First-principles data

## CaPtAl3 (space group I4mm)
vdW-DF3-opt1 results
electronic DOS in a window of about ±0.2 eV centered on the Fermi energy: 0.429 states/eV per atom

## Hf5C4O (space group R-3m), -3% uniaxial strain along [11-20]
hybrid DFT (HSE06) results
electronic DOS in a window of about ±0.2 eV centered on the Fermi energy: 0.238 states/eV per atom

## BaCa<sub>3</sub>Zn<sub>2</sub> (space group P4mm)
HISS results
remark: doubtful
electronic DOS in a window of about ±0.2 eV centered on the Fermi energy: 0.833 states/eV per atom

## Sr2Pd2Ag (space group C2/c)
DFT (r2SCAN) results
electronic DOS in a window of about ±0.2 eV centered on the Fermi energy: 0.306 states/eV per atom
Hill shear modulus: 21.00 GPa
E<sub>Hill</sub>: 55.85 GPa
ν (Hill average): 0.330
longitudinal wave velocity of the polycrystalline aggregate: 3.500 km/s
shear sound speed (polycrystalline): 1.763 km/s

## Pd<sub>3</sub>Zn<sub>2</sub>In (space group P4/mmm), -1.2% uniaxial strain along [100]
DFT (PBEsol) results
electronic DOS in a window of about ±0.2 eV centered on the Fermi energy: 0.366 states/eV per atom
E<sub>strain</sub>: -0.144 meV per atom
σ<sub>uniaxial</sub> (tensile > 0): 0.088 GPa

## HfSn<sub>2</sub>Te<sub>6</sub> (space group P-3m1)
optB88-vdW results
electronic DOS in a window of about ±0.2 eV centered on the Fermi energy: 0.439 states/eV per atom

## CaInGe (space group C2/m)
DFT (PBEsol) results
electronic DOS in a window of about ±0.2 eV centered on the Fermi energy: 0.338 states/eV per atom
Hill shear modulus: 21.46 GPa
E<sub>Hill</sub>: 56.17 GPa
ħω_p (directional average): 3.599 eV
mean ρ<sub>0</sub> × λ over crystal directions: 25.71 10⁻¹⁶ Ω m²
ν (Hill average): 0.309

## PdNi<sub>2</sub>Ge<sub>4</sub> (space group R-3m), +3% biaxial strain in the (0001) plane
vdW-DF-C09 results
electronic DOS in a window of about ±0.2 eV centered on the Fermi energy: 0.363 states/eV per atom